Simulation summary

orthorhombic Sc3Cu2Ga9 [Immm] | r2SCAN meta-GGA | average volume of scandium atoms by Bader partitioning 12.2 Å^3 | average volume of copper atoms by Bader partitioning 14.8 Å^3 | average volume of gallium atoms by Bader partitioning 18.2 Å^3
hexagonal CsHf6Ta6Ge3C6Cl6 [P-62m] | r2SCAN meta-GGA | V/N 18 Å³/atom
monoclinic AgV3O8 [P21/m], conduction electrons | HSE06 with spin–orbit coupling | highest power factor normalised by the relaxation time at 300 K 13 ×10¹⁰ W/(m K² s) | highest power factor normalised by the relaxation time at 600 K 21 ×10¹⁰ W/(m K² s) | highest power factor normalised by the relaxation time at 900 K 25 ×10¹⁰ W/(m K² s)
cubic Bi3Mn3O11 [Pn-3], transition: Curie | r2SCAN+U fit to orders, Monte Carlo | TC (energy-mapping method) 406 K
monoclinic Ag2Al2TeS3 [C2], Mg incorporated on the Al sublattice, in the growth limit that most favours this defect | r2SCAN with HSE06 band edges (remark: further charges may be stable) | formation energy at the VBM for charge state 0 1.51 eV | formation energy at the VBM for charge state -1 2.16 eV
monoclinic LaScO3 [P2/c], in the unit cell of LaLuO3 | r2SCAN meta-GGA (remark: doubtful) | hole conductivity effective mass (directional harmonic mean) 1.515 m_0
orthorhombic Mg2ZnSeS2 [Cmc21] | r2SCAN meta-GGA | heat of formation -1.4 eV/atom
ZrMoAl [Imma] | r2SCAN meta-GGA | ε′(633 nm) -5.1 | imaginary relative permittivity (2nk) at 633 nm 23
trigonal ordered Ba0.75Ca0.25Zn2 [P3m1] | r2SCAN meta-GGA | ρλ product along the least favorable axis 29.6 ×10⁻¹⁶ Ω m²
tetragonal Pd2ZnBi [P4/mmm] | r2SCAN meta-GGA | heat of formation -0.3 eV/atom
Cs5PaO6 [C2/m] | r2SCAN+rVV10 | μ0M 0.082 T | spin polarization ratio at the Fermi level -100 %
ScCoGa [C2/m] | r2SCAN meta-GGA | ρλ product along the least favorable axis 43.2 ×10⁻¹⁶ Ω m²
monoclinic LiVP2Se6 [C2] | r2SCAN+rVV10 | energy barrier for interlayer sliding 1.30 meV/Å² | sliding energy barrier (higher value if there are two interlayer gaps) 1.30 meV/Å²
NaTh2B3N6 [C2/c] | DFT (PBEsol) | magnetic moment per atom 0.0 μ_B/atom
C40 CrSi2 [P6222], temperature: 300 | Boltzmann equation in PET-MAD, on a structure that the potential relaxed and DFT didn't | MLIP-BTE ⟨κ_lat⟩ at 300 K 19.14 W/(m K) | lattice thermal conductivity along the most conductive direction at 300 K from the Boltzmann transport equation with a machine-learned potential 24.88 W/(m K) | lowest principal lattice thermal conductivity (LTC) at 300 K from a phonon BTE calculation with a machine learning potential (MLP) 16.27 W/(m K) | ratio of maximum to minimum directional lattice thermal conductivity at 300 K from the Boltzmann transport equation with a machine learning interatomic potential 1.53 | average isotopically pure lattice thermal conductivity at 300 K (BTE, machine-learning potential) 19.98 W/(m K) | MLIP-BTE average phonon linewidth normalized by frequency at 300 K 0.51 % [lab value: thermal conductivity 6 W/(m K) (ceramic, 298 K, pressed and sintered)]
polylithionite-1M (KLi2AlSi4O10F2) [C2] | r2SCAN+rVV10 | heat of formation -3.1 eV/atom
tetragonal Rb2HgPdCl6 [I4/mmm] | r2SCAN+rVV10 | heat of formation -1.4 eV/atom
cubic TiV2O4 [Fd-3m] | HSE06 hybrid DFT | magnetic moment per atom 0.0 μ_B/atom
orthorhombic YAlSe3 [Ama2] | r2SCAN+rVV10 | in-plane me* 0.44 m_0 | me* (DOS) 1.1 m_0 | conduction band effective density of states Nc at 300 K 3e+19 cm⁻³ | E_CB2 − E_CB1 0.05 eV | hole effective mass 1.5 m_0 | in-plane hole mass 1.3 m_0
BaSr3Ag4 [Pm] | r2SCAN meta-GGA | stiffness matrix element C44 17.1 GPa | stiffness matrix element C55 13.8 GPa | stiffness matrix element C66 18.3 GPa | stiffness matrix element C15 0.4 GPa | stiffness matrix element C25 0.2 GPa | stiffness matrix element C35 -0.7 GPa
orthorhombic ordered Sr0.75Ca0.25O [Cmmm], XPS Ca 2p signal, reference: calcium, in space group 225 | r2SCAN meta-GGA | binding energy with respect to the top of the valence band 344.21 eV | core-level binding energy shift -1.99 eV | initial-state term of the binding energy shift ΔEB -4.43 eV | core-level shift due to final-state effects 2.43 eV
monoclinic Zr3FeSi3 [C2/m] | r2SCAN meta-GGA | magnetic moment per atom 0.0 μ_B/atom
Na2YAsO4 [P2/m] | optB86b-vdW | V/N 13 Å³/atom
alpha-Bi, holes in the valence band | r2SCAN with spin–orbit coupling (remark: The undoped crystal's own electrons and holes change the coefficient by 10 μV/K or more up to 10¹⁹ per cm³ at 300 K, up to 10²⁰ at 600 K and up to 10²⁰ at 900 K, and the second set's often at heavier doping and lower temperature too. Those values, of which some even have their sign reversed, hang on the overlap, and on giving electrons and holes the same relaxation time. r2SCAN can close a real gap. HSE06 gives these bands no gap) | highest power factor normalised by the relaxation time at 300 K 63 ×10¹⁰ W/(m K² s) | highest power factor normalised by the relaxation time at 600 K 150 ×10¹⁰ W/(m K² s) | highest power factor normalised by the relaxation time at 900 K 210 ×10¹⁰ W/(m K² s)
tetragonal LuTaO4 [I41/a] | r2SCAN meta-GGA (remark: without LO-TO splitting) | highest optical phonon frequency at Γ 816 cm-1
Y3GeTe2 [Immm], neutral Y vacancy (site 1 of 2), 30-atom cell, from the pure elements | SOGGA (remark: doubtful: it includes the strain energy of another functional's geometry) | energy of formation 2.9 eV
orthorhombic Ac2NpO6 [Pnnm] | r2SCAN+U | Bader partial charge averaged over Ac sites 2.33 e | Bader partial charge averaged over Np sites 2.79 e | Bader partial charge averaged over O sites -1.24 e
Y2MoRu5B2 [P4/mbm] | r2SCAN meta-GGA | Y 4d orbital occupancy per atom 2.1 | mean energy of the filled yttrium 4d states measured from the Fermi level -2.55 eV | Mo 4d orbital occupancy per atom 5.0 | mean energy of the filled molybdenum 4d states measured from the Fermi level -2.97 eV | Ru 4d orbital occupancy per atom 7.3 | mean energy of the filled ruthenium 4d states measured from the Fermi level -2.41 eV
monoclinic V3As2O9 [P21] | a test of r2SCAN+U's magnetic order (no splitting calculated) | average altermagnetic spin splitting (HSE06) 0.000 eV
montebrasite (LiAl(PO4)(OH)) | r2SCAN meta-GGA | stiffness matrix element C45 4.9 GPa | stiffness matrix element C46 10.3 GPa | stiffness matrix element C56 8.3 GPa
hexagonal PrPdZn [P-62m], (10-10) surface plane, top layer Pr, then Pd | r2SCAN meta-GGA | outward relaxation of surface Pr atoms relative to the slab center -0.18 Å
monoclinic KOH [P21/c], holes in the valence band | r2SCAN with spin–orbit coupling | thermopower S with 1e+18 carriers/cm³ at 900 K 780 uV/K | thermopower S with 1e+19 carriers/cm³ at 900 K 582 uV/K | thermopower S with 1e+20 carriers/cm³ at 900 K 383 uV/K | thermopower S with 1e+21 carriers/cm³ at 900 K 188 uV/K